We ran r2SCAN+U on CuV₂O₆ (copper metavanadate) (space group C2/c) and found that its unit cell volume (36 atoms) is 469.8 Å³.

We ran r²SCAN on VMgN₂ (space group P2/c) and found that its unit cell volume is 75.12 Å³ and its number of atoms in the cell is 8.